barium silver antimonide BaAgSb (space group P63/mmc), mobile holes (h⁺) by r2SCAN + spin-orbit coupling (remark: The undoped crystal's own electrons and holes change the coefficient by 10 μV/K or more up to 10¹⁸ per cm³ at 300 K, up to 10¹⁹ at 600 K and up to 10¹⁹ at 900 K, and the second set's often at heavier doping and lower temperature too. Those values hang on the gap, and on giving electrons and holes the same relaxation time. r2SCAN usually makes a gap too narrow. HSE06 gives these bands a gap of 0.33 eV) → S (300 K, doping 1e+18 cm⁻³) 185 μV K⁻¹, S (300 K, doping 1e+19 cm⁻³) 87 μV K⁻¹, S (300 K, doping 1e+20 cm⁻³) 45 μV K⁻¹
Cd2Ge2As3P (space group C2), conduction electrons by r2SCAN + spin-orbit coupling (remark: The undoped crystal's own electrons and holes change the coefficient by 10 μV/K or more up to 10¹⁸ per cm³ at 900 K, and the second set's often at heavier doping and lower temperature too. Those values hang on the gap, and on giving electrons and holes the same relaxation time. r2SCAN usually makes a gap too narrow. HSE06 gives these bands a gap of 0.83 eV) → S (600 K, doping 1e+18 cm⁻³) -208 μV K⁻¹, S (600 K, doping 1e+19 cm⁻³) -81 μV K⁻¹
TaWMo4 (space group P-3m1) by rSCAN → density of states within about 0.2 eV of the Fermi energy 0.445 states/eV per atom
lithium ruthenium oxide Li5RuO6 (space group C2/m) by DFT-r2SCAN → electric field gradient (EFG) Vzz at ruthenium nuclei -2.14 ×10²¹ V/m², ηQ(Ru) 0.54, abs(CQ) for Ru 23.8 MHz, highest Ru NQR frequency 6.78 MHz
Na2MoO3(SeO3) (space group P213) by DFT-r2SCAN → average vibrational frequency of the sodium atoms 168 cm^-1, average vibrational frequency of the molybdenum atoms 278 cm^-1, average vibrational frequency of the selenium atoms 261 cm^-1, average vibrational frequency of the oxygen atoms 441 cm^-1
CdZnTe2(100) [P-4m2] [zincblende (110)]/bismuth oxyfluoride (001) [P4/nmm] by r2SCAN+rVV10 with HSE06 band edges → valence band offset Ev(film) − Ev(substrate) 2.76 eV
intermetallic SrCaAu2Zn2 (space group Pmc21), 1 + 1 superlattice by DFT-r2SCAN → average distance from Ca to its 16 nearest neighbors 3.397 Å
α-SrSiO3 (space group C2/c), Li-on-Sr substitution, site 8f at 0.09 0.24 0.5 by DFT-HSE06 (remark: further charges may be stable) → (0/1−) acceptor level above the valence band 0.90 eV, (0/1−) acceptor level below the conduction band 5.52 eV
U(P2S6)2 (space group I41/a) by r2SCAN+rVV10 → in-plane electron effective mass m*ab 45 m_0
lutetium bismuth oxide LuBi3O6 (space group R-3), N-on-O substitution, site 18f at 0.05 0.2 0.39, in the growth that favours it most by r2SCAN with HSE06 band edges (remark: further charges may be stable) → formation energy (EF = Eg/2) 2.55 eV
cesium potassium ytterbium bromide Cs2KYbBr6 (space group Fm-3m) by DFT-HSE06 → largest unsigned sphere-projected magnetic moment among ytterbium sites 0.98 μ_B
Co3O2F4 (space group P-1) by r2SCAN+U → C11 152 GPa, C12 110 GPa, C13 102 GPa, C22 183 GPa, C23 95.2 GPa, C33 229 GPa